DFT results

CoGeO3 [R-3]; r²SCAN+U; VB1–VB2 splitting in the spin channel of the VBM: 0.00 eV
La3Ge3Br2 [C2/m]; r²SCAN+rVV10; reflectivity (450 nm): 39 %; reflectivity (550 nm): 37 %; reflectivity (633 nm): 35 %; reflectivity (650 nm): 35 %